Simulation summary

compound & space group & case & theory & remark & result \\
\hline
ScTi2P & Cmcm & - & DFT-r2SCAN & - & reflectivity (450 nm) 44 %; reflectivity (550 nm) 45 %; reflectivity (633 nm) 51 %; reflectivity (650 nm) 51 % \\
BiMg2FeO6 & R3 & - & DFT-r2SCAN & - & atomic volume 11.1 Å³ per atom \\
TiTa2C2 & Immm & on the lattice of HfTa2C2 & HSEsol & - & density of states within about 0.2 eV of the Fermi energy 0.276 states/eV per atom \\
Ba3P2S8 & P-3m1 & - & r²SCAN+rVV10 & has imaginary modes & phonon ω_min (imaginary modes negative) -41 cm-1; highest lattice vibrational frequency 635 cm-1; highest zone-center longitudinal optical phonon frequency 634 cm-1 \\
Ba2NdSbO6 & R-3 & Sb_{Nd}, in the growth limit that most favours this defect & r²SCAN with HSE06 band edges & - & formation energy E_f of the defect with charge -4 for a Fermi level at the top of the valence band 18.81 eV \\
VRhGe & P4/nmm & - & r²SCAN + spin-orbit coupling & - & magnetocrystalline anisotropy constant -0.31 MJ/m³; E_MAE -0.083 meV per magnetic atom \\
Nb2CoAs & P2_1/m & - & DFT-r2SCAN & - & Fermi-level DOS projected onto Nb 4d orbitals (per eV per Nb atom) 0.48; Fermi-level DOS projected onto Co 3d orbitals (per eV per Co atom) 0.65; Fermi-level DOS projected onto As 4s orbitals (per eV per As atom) 0.007; Fermi-level DOS projected onto As 4p orbitals (per eV per As atom) 0.073 \\
CaTaGe3 & P6_3/mmc & - & DFT-r2SCAN & - & Fermi-level DOS projected onto Ca 3d orbitals (per eV per Ca atom) 0.089; Fermi-level DOS projected onto Ta 5d orbitals (per eV per Ta atom) 0.51; Fermi-level DOS projected onto Ge 4s orbitals (per eV per Ge atom) 0.023; Fermi-level DOS projected onto Ge 4p orbitals (per eV per Ge atom) 0.14 \\
Sc2CuSn6 & Cmmm & - & DFT-r2SCAN & - & intraband plasma frequency 4.30 eV; r.m.s. Fermi speed 7.45 ×10⁵ m/s; resistivity–mean free path product (ρλ) 21.4 ×10⁻¹⁶ Ω m²; lowest free-carrier plasma energy 3.01 eV; maximum plasma energy ħω_p 5.01 eV; product of resistivity and electron mean free path along the most favourable axis 15.8 ×10⁻¹⁶ Ω m² \\
SrMoO3 & C2/m & - & r²SCAN+U & - & largest magnetic moment from the spin density integrated over an atomic sphere 1.03 μB; altermagnetic stabilisation energy, min E_other − min EAM -272 meV per magnetic atom \\
Ba3SnAs3 & Pnma & - & r²SCAN+rVV10 & - & DOS at the Fermi level 0.068 per eV per atom \\
Y2MgZn & P4/mmm & - & DFT-r2SCAN & - & magnetization 0.053 T; degree of spin polarisation at the Fermi energy 17 % \\